Calculated properties

Task: estimate the r²SCAN+SOC result for rhombohedral ordered Hg₀.₈Zn₀.₂Te (R3m) (remark: The undoped crystal's own electrons and holes change the coefficient by 10 μV/K or more up to 10¹⁹ per cm³ at 300 K, up to 10¹⁹ at 600 K and up to 10²⁰ at 900 K, and the second set's often at heavier doping and lower temperature too. Those values, of which some even have their sign reversed, hang on the overlap, and on giving electrons and holes the same relaxation time. r2SCAN can close a real gap).
Answer: S_undoped(300 K) with DOS scattering -103 μV K⁻¹, S_undoped(600 K) with DOS scattering -85 μV K⁻¹ and S_undoped(900 K) with DOS scattering -73 μV K⁻¹

Task: estimate the r²SCAN shifted to the HSE06 gap result for orthorhombic BaGeOF₄ (Pbcm).
Answer: direct absorption edge (α = 1 μm⁻¹) 6.51 eV, calculated absorption edge offset above E_g 0.23 eV, direct absorption edge (α = 10 μm⁻¹) 8.14 eV, linear absorption coefficient (direct transitions, 589 nm) 0.00 per μm and ideal solar cell efficiency η (thickness L = 0.5 μm, direct absorption) 0.0 %

Task: estimate the r²SCAN+rVV10 result for monoclinic PrDyYb₂S₆ (P2₁/m).
Answer: theoretical density 6.07 g/cm^3

Q: What does r²SCAN give for a neutral vanadium-on-Zn antisite defect (6-fold site) in rhombohedral ZnV₂O₄ (R3m) (28-atom cell) (remark: doubtful: the run may have ended in a false, metastable or unconverged electronic or spin state)?
A: The largest local spin magnetic moment μ_spin is 1.760 Bohr magnetons.

Q: What does r²SCAN and r²SCAN+rVV10 give for rhombohedral Hg₃(BO₃)₂ (R3̄c)?
A: The ε_∞ is 4.04, the ionic dielectric constant ε_ion is 3.42, the refractive index (RI) is 2.01, the double refraction is 0.330, the below-bandgap Fresnel reflectance is 0.113 and the electronic polarizability is 17.5 Å³ per formula unit.

Task: estimate the r²SCAN result for rhombohedral In₄Al₃As₄P₃ (R3m) (at 3 GPa).
Answer: volume per atom 23.9 Å³ per atom

Q: What does r²SCAN give for orthorhombic La₂AuZnGe₂ (Pmm2)?
A: The volume per atom is 23.7 Å³ per atom.

Q: What does r²SCAN give for tetragonal TiMnCu₄Zn₂ (P4/mmm)?
A: The Mn NQCC (absolute value) is 1.31 MHz, the highest NQR transition frequency for Mn is 0.392 MHz, the EFG V_zz (Cu) is -0.77 ×10²¹ V/m², the η of the EFG at Cu is 0.87, the Cu NQCC (absolute value) is 4.07 MHz and the highest NQR transition frequency for Cu is 2.28 MHz.

Task: estimate the r²SCAN result for orthorhombic ScWFe (Imma).
Answer: size of the spin moment per iron atom with spin-orbit interaction included 2.27 Bohr magnetons

Task: estimate the r²SCAN result for the 119Sn Mössbauer resonance in orthorhombic Ba₂Au₅Sn₃ (Ibam).
Answer: average isomer shift relative to CaSnO₃ or SnO₂ 1.99 mm/s

Task: estimate the r²SCAN result for Y2Zn7Al (P-4m2).
Answer: Y 4d orbital occupancy per atom 2.6, E_F-referenced center of mass of the occupied Y 4d partial DOS -1.93 eV, Zn 3d orbital occupancy per atom 10, E_F-referenced center of mass of the occupied Zn 3d partial DOS -7.45 eV, Al 3p orbital occupancy per atom 3.3 and E_F-referenced center of mass of the occupied Al 3p partial DOS -2.95 eV

Q: What does r²SCAN give for cubic BaPdGe (P2₁3)?
A: The interband contribution to ε_2 at 3 eV is 11 and the interband contribution to ε_2 at 5 eV is 5.0.

Task: estimate the GGA-PBEsol result for orthorhombic ScWB₂ (Amm2).
Answer: mean density of states in a window of roughly ±0.2 eV centred on E_F 0.344 states/eV per atom

Task: estimate the r²SCAN+U result for orthorhombic UMoO₄ (Cmmm).
Answer: local magnetic moment on U 0.99 Bohr magnetons and local magnetic moment on Mo 1.74 Bohr magnetons

Q: What does r²SCAN give for orthorhombic NaZn₂(SeO₃)₂(OH) (Pnma)?
A: The electron effective mass m* is 1.40 m_e.

Q: What does r²SCAN+rVV10 give for monoclinic LaAgSn₂Te₄ (P2/m)?
A: The shear modulus G is 19.8 GPa, the elastic modulus (E) is 52.2 GPa, the Poisson's ratio ν is 0.32, the theoretical density is 6.49 g/cm^3, the modulus of hydrostatic compression is 47.7 GPa and the A^U is 1.9.

Q: What does r²SCAN+U give for trigonal CsInNpF₆ (P312)?
A: The volume per atom is 25.0 Å³ per atom.

Task: estimate the r²SCAN result for AcPuZrO6 (P-31c).
Answer: splitting between the top valence band and the next same-spin band 0.00 eV

Task: estimate the HSE06+SOC result for the interface of GaN with AlGaN (31.25% Al), (101̄0) orientation, at the in-plane lattice constant of GaN.
Answer: CBM of Al₀.₃₁₂₅Ga₀.₆₈₇₅N relative to GaN 0.292 eV, calculated band gap E_g of GaN 3.22 eV and calculated band gap E_g of Al₀.₃₁₂₅Ga₀.₆₈₇₅N 3.69 eV

Q: What does r²SCAN give for hexagonal Mg₃CuGa₃Ge₂ (P6̄2m)?
A: The volume per atom is 17.3 Å³ per atom.

Task: estimate the HISS result for trigonal NaIrS₂ (P3̄m1).
Answer: bulk elastic modulus 85 GPa

Q: What does r²SCAN give for tetragonal Mg₅PdIn (P4/mmm)?
A: The intrinsic resistivity at 300 K is 7.2 μΩ·cm.

Q: What does r²SCAN give for ScInAl (P-6m2)?
A: The bare conduction-electron plasma energy E_p is 4.32 eV, the minimum unscreened ħω_p over polarizations is 3.54 eV, the ħω of the lowest plasmon is 13.68 eV, the solar energy absorption of an opaque layer is 43 %, the daylight transmittance of a 10 nm film is 23 % and the energy width ΔE of the hyperbolic window is 0.00 eV.

Q: What does r²SCAN with HSE06 band edges give for a Ga vacancy in monoclinic BiGaIr₂S₆ (P2₁/m) (in the growth that favours it most) (remark: further charges may be stable)?
A: The defect formation energy at mid-gap is 1.21 eV.

Task: estimate the HSE result for tetragonal ScHfZr₂ (P4/mmm).
Answer: Debye characteristic temperature from elastic data 273.6 K

Q: What does HSE06+SOC give for valence-band holes in orthorhombic Sr₂Al₂O₅ (Ima2)?
A: The thermopower at room temperature for a doping level of 1e+18 cm⁻³ is 596 μV K⁻¹, the thermopower at room temperature for a doping level of 1e+19 cm⁻³ is 398 μV K⁻¹, the thermopower at room temperature for a doping level of 1e+20 cm⁻³ is 200 μV K⁻¹ and the thermopower at room temperature for a doping level of 1e+21 cm⁻³ is 43 μV K⁻¹.

Task: estimate the r²SCAN result for Ti3Mn2Ga (P4/mmm).
Answer: Ti 3d orbital occupancy per atom 2.9, E_F-referenced center of mass of the occupied Ti 3d partial DOS -1.78 eV, Mn 3d orbital occupancy per atom 6.0, E_F-referenced center of mass of the occupied Mn 3d partial DOS -1.37 eV, Ga 4s orbital occupancy per atom 1.2 and E_F-referenced center of mass of the occupied Ga 4s partial DOS -6.94 eV

Q: What does r²SCAN+rVV10 give for monoclinic NbNi₂TeSe₂ (P2₁/m)?
A: The ΔE_f is -0.57 eV/atom.

Q: What does r²SCAN give for La3TaO7 (P-1) (at 300 K)?
A: The grain-interior phonon thermal conductivity parallel to a at 100 nm grain size is 2.5 W/(m K), the intragranular κ_lat along the b axis (grain size 100 nm) is 2.2 W/(m K) and the grain-interior phonon thermal conductivity parallel to c at 100 nm grain size is 3.5 W/(m K).

Task: estimate the r²SCAN result for hexagonal LaNiAl₉ (P6₃/mmc).
Answer: volume per atom 17.6 Å³ per atom

Task: estimate the r²SCAN result for cubic Ba₃Rh₄In₄ (I4̄3m).
Answer: bare conduction-electron plasma energy E_p 2.72 eV, ħω of the lowest plasmon 9.98 eV, −ε_1/ε_2 at 633 nm 0.19, solar energy absorption of an opaque layer 46 %, daylight transmittance of a 10 nm film 35 % and average interband ε₂ between 800 and 2500 nm 29

Q: What does r²SCAN+U give for CuCoO2 (C2/m)?
A: The energy by which FM order is favored over the best competing order is -87 meV per magnetic atom.